GaSF [P3m1] by r2SCAN + spin-orbit coupling → r2SCAN+SOC band gap 3.82 eV
MgTiN₂ (magnesium titanium nitride) [R-3m], CB electrons by HSE06 + spin-orbit coupling → maximum PF/τ at 300 K 12 ×10¹⁰ W/(m K² s), maximum PF/τ at 600 K 33 ×10¹⁰ W/(m K² s), maximum PF/τ at 900 K 59 ×10¹⁰ W/(m K² s)
LaRu₂Ge₂ (lanthanum ruthenium germanide) [I4/mmm] by r2SCAN → relative change in cell parameter a (%) for a relative volume change of 1% 0.25, percent c-axis strain at 1% volumetric strain 0.49
Mo₈O₁₅N [P1], wavelength: 555, thickness: 200 by r2SCAN, for the best-conducting or the mean polarisation (remark: above a zero of ε1 at 0.61 eV that is too damped to count) → energy of the first plasmon for the polarisation of highest conductivity or averaged over polarisations 11.36 eV
Pt₂BaBAs [I4mm] by HSE06 → softest optical mode frequency at q = 0 (negative if unstable) 25.63 cm-1
CsSeO₂F [P2₁/m] by r2SCAN+rVV10 → electron effective mass along a 0.50 m_e, electron effective mass along the b axis 4.5 m_e
Mo₃TiSe₆Te₂ [Imm2], (010)-plane biaxial strain: +0.75% by r2SCAN+D3(BJ) → maximum distance from Ti to its first-shell neighbors 2.596 Å, lattice strain Δd/d0 of the (010) planes -0.582 %
Sr₃FeScO₆ (strontium iron scandium oxide) [R-3c] by r2SCAN+U → single-axis rms displacement u_rms (Sr, 298 K) 0.074 Å, single-axis rms displacement u_rms (Fe, 298 K) 0.067 Å, single-axis rms displacement u_rms (Sc, 298 K) 0.066 Å, single-axis rms displacement u_rms (O, 298 K) 0.083 Å
Ga2AsSb [P-4m2] by PBEsol (remark: without LO-TO splitting) → ω_max(Γ) 249 cm-1
YBS3O12 [C2/c] by r2SCAN shifted to the HSE06 gap → long-wavelength refractive index 1.61, ε∞ 2.59, 589 nm refractive index 1.62, long-wavelength Δn 0.025, Δn at 589 nm 0.027, Abbe value 80
Hg₃BeTe₄ (mercury beryllium telluride) [P-43m], CB electrons by HSE06 + spin-orbit coupling → Seebeck coefficient (1e+18 cm⁻³ doping, 600 K) -242 μV/K, Seebeck coefficient (1e+19 cm⁻³ doping, 600 K) -96 μV/K
PdAs₂ deposited on Si (100) by r2SCAN with HSE06 band edges (remark: this method failed its lab check) → electron injection barrier 0.64 eV, hole injection barrier 0.47 eV
SrLaMg2Rh [P4/mmm] by r2SCAN → heat of formation -0.33 eV atom⁻¹
Sc₆Ge₂SbS₃ [C2/m] by r2SCAN → Re εr at 633 nm wavelength 6.4, imaginary part of the relative permittivity at 633 nm 14
ordered AgGa₀.₅Al₀.₅O₂ [P-3m1], Al-site vacancy by r2SCAN with HSE06 band edges → spectral width of the emission at T = 300 K (e⁻ capture, initial q = -2) 0.39 eV
HfZr2N4 [Cmcm] by r2SCAN → nearest-neighbour bond length d(Hf–N) 2.13 Å, nearest-neighbour bond length d(Zr–N) 2.16 Å